Computed values

InGaSeS, sheet by HSE06 (remark: doubtful: it includes the strain energy of another functional's geometry) -> energy of mixing from InGaS2 and InGaSe2 as such sheets 3.203 meV/atom